{"formula": "CdAg2GeSe2S2", "sg": "C2", "xc": "r2SCAN+rVV10", "conventional cell volume [Å³]": 386.2, "number of atoms in the cell": 16, "volume per atom [Å³]": 24.14}
{"formula": "Al2W2Ti", "sg": "P4/mbm", "xc": "HSEsol+SOC", "volume of the unit cell [Å³]": 150.2, "number of atoms in the cell": 10}
{"formula": "AgKCsSb", "sg": "P21/m", "xc": "BEEF-vdW", "cell volume [Å³]": 325.2, "number of formula units Z": 2}
{"formula": "AgCu", "sg": "P4/mmm", "xc": "HISS+SOC", "unit-cell volume (Z = 1) [Å³]": 29.89}